DFT results

Within r2SCAN, ZnBeNi [I4mm] is found to have a volume of the conventional unit cell of 62.40 Å³, a number of formula units Z of 2 and a volume per atom of 10.40 Å³.

Al2CoRu [P4/mmm] was studied in SevenNet-l3i5 (machine-learned potential), where its cell volume V (Z = 1) equals 50.76 Å³.

Ca4BaTe3Se2 [Cm] was studied in r2SCAN, where its cell volume equals 640.9 Å³ and its number of formula units Z equals 2.

Within PET-OMat-S (machine-learned potential), FeRuAl2O6 [R3] is found to have a unit cell volume (hexagonal axes, 30 atoms) of 296.2 Å³ and a volume per atom of 9.874 Å³.

TaCs2SI5 [I4mm] was studied in MACE-MPA-0 (machine-learned potential), where its unit cell volume (Z = 2) equals 886.9 Å³ and its volume per atom equals 49.27 Å³.

Al7Ti3 [C2/m] was studied in MACE-MPA-0 (machine-learned potential), where its cell volume V (Z = 2) equals 314.1 Å³.

Within HSE06, BAl2N2As [P3m1] is found to have a volume of the conventional unit cell (12 atoms) of 139.3 Å³.

InPo [Fm-3m] was studied in r²SCAN+rVV10, where its unit cell volume equals 257.1 Å³ and its number of atoms in the cell equals 8.

Fe4Zr3Sb2 [P-62m] was studied in PBEsol, where its unit cell volume (9 atoms) equals 146.8 Å³.

Within PBEsol, ZrHfY4N6 [C2/m] is found to have a unit cell volume of 316.9 Å³, a number of formula units Z of 2 and a volume per atom of 13.21 Å³.

Within r2SCAN, Co2Lu2Ca [R-3m] is found to have a volume of the conventional unit cell (hexagonal axes, 15 atoms) of 382.0 Å³ and a volume per atom of 25.47 Å³.

Within MACE-MPA-0 (machine-learned potential), B2 CuSc [Pm-3m] is found to have a volume of the unit cell of 34.68 Å³ and a number of formula units Z of 1.

Within r²SCAN+rVV10, CrLiSe2 [P-3m1] is found to have a cell volume (4 atoms) of 72.66 Å³ and a volume per atom of 18.17 Å³.

Within r²SCAN+D3(BJ), BaSbAs [P3m1] is found to have a conventional cell volume (3 atoms) of 96.28 Å³.

Within r2SCAN, europium(II) fluoride [Fm-3m] is found to have a unit-cell volume (12 atoms) of 195.8 Å³.

Within r2SCAN, In2Pd4La [I4/mmm] is found to have a unit cell volume of 269.8 Å³ and a number of atoms in the cell of 14.

Within MACE-MPA-0+D3(BJ) (machine-learned potential), SnTiSrBaO6 [I-4] is found to have a unit-cell volume (Z = 2) of 262.0 Å³.

Ta2Cu [P4/mmm] was studied in r²SCAN+rVV10, where its volume of the unit cell equals 53.02 Å³ and its number of formula units Z equals 1.

Within r2SCAN, Mn2MgP2 [P-3m1] is found to have a conventional cell volume (5 atoms) of 87.30 Å³.

Within MACE-MPA-0 (machine-learned potential), MnCo2Al5 [I4/mmm] is found to have a unit cell volume of 208.3 Å³ and a number of atoms in the cell of 16.

Within Hartree-Fock, TaLiNaCsS4 [I-4] is found to have a volume of the unit cell of 497.8 Å³ and a number of atoms in the cell of 16.

Within r2SCAN, Sc3As2Se [Immm] is found to have a unit cell volume (12 atoms) of 245.5 Å³.

Within LDA, SnSi5C6 [Pmm2] is found to have a cell volume (12 atoms) of 131.5 Å³ and a volume per atom of 10.96 Å³.

Cs3SiS3 [C2/m] was studied in r²SCAN+rVV10, where its cell volume V (28 atoms) equals 943.0 Å³.